Task: estimate the r²SCAN+U result for Cs₂AgCeCl₆ [Fm3̄m].
Answer: average Cs Bader charge 0.90 e, average Ag Bader charge 0.65 e, average Ce Bader charge 2.05 e and average Cl Bader charge -0.75 e

Q: What does r2SCAN meta-GGA give for MgMnScS₄ [C2/c]?
A: The average Mg Bader charge is 1.68 e, the average Mn Bader charge is 1.37 e, the average Sc Bader charge is 1.90 e and the average S Bader charge is -1.24 e.